DFT results

Ba3TeO6 (I4/m) / r²SCAN / total spin moment per formula unit: 0.00 μB
Ca₄Y₂Mn₃Al₉ intermetallic (C2/m) / r²SCAN / magnetic moment: 0.00 μB/formula unit
Rb2MgTe2 (Ibam) / r²SCAN+rVV10 / net moment: 0.00 μB per formula unit
ilmenite-type ZnMnO₃ / r²SCAN+rVV10 (remark: the magnetic order is undecided) / total spin moment: 3.0 μB/formula unit
lanthanum manganese zinc germanide La₂Mn₃ZnGe₄ (P-4m2) / r²SCAN / magnetic moment: 0.00 μB/formula unit
Fe₃Pd₃Co₂ intermetallic (Pmmm) / GGA-PBEsol (remark: another spin order may be lower) / total magnetic moment per formula unit: 12.68 μB
K₃(NO₂)₂I (Cm) / r²SCAN / net magnetic moment per formula unit: 0.00 μB
LiMg₁₂Ni₄TcO₁₈ (P4/nmm) / r²SCAN+U (remark: the magnetic order is undecided) / magnetic moment per formula unit: 0.00 μB